crystal, symmetry, case, method, result
Sc2MnFeSi2, "Pmc21, #26", transition: Néel, r2SCAN linear response, width of the magnon spectrum calculated by linear response 284 meV
CaFeO2Br, "P4mm, #99", -, r2SCAN linear response, width of the magnon spectrum calculated by linear response 123 meV; Weiss temperature from linear-response exchange parameters -1003 K; spin-wave velocity (linear response) 50.1 km/s
Sr2PbCu2O5, "Cm, #8", -, r2SCAN linear response, width of the magnon spectrum calculated by linear response 383 meV; Weiss temperature from linear-response exchange parameters -288 K; spin-wave velocity (linear response) 221.4 km/s
LiNbO3-type FeScO3, -, -, r2SCAN linear response, width of the magnon spectrum calculated by linear response 96 meV; Weiss temperature from linear-response exchange parameters -791 K; spin-wave velocity (linear response) 33.7 km/s
chalcopyrite AgFeSe2, I-42d, -, r2SCAN linear response, width of the magnon spectrum calculated by linear response 148 meV; Weiss temperature from linear-response exchange parameters -1162 K; spin-wave velocity (linear response) 61.9 km/s
Rb2CoPdF6, "P4/mmm, #123", -, r2SCAN linear response, width of the magnon spectrum calculated by linear response 246 meV; Weiss temperature from linear-response exchange parameters -476 K; spin-wave velocity (linear response) 42.2 km/s
BaFe2OS2, "Pmmn, #59", -, r2SCAN linear response, width of the magnon spectrum calculated by linear response 126 meV; Weiss temperature from linear-response exchange parameters -894 K; spin-wave velocity (linear response) 45.5 km/s; T_N^MFA (linear response) 847 K
CsCoO2, I-42d, -, r2SCAN linear response, width of the magnon spectrum calculated by linear response 131 meV; Weiss temperature from linear-response exchange parameters -694 K; spin-wave velocity (linear response) 46.0 km/s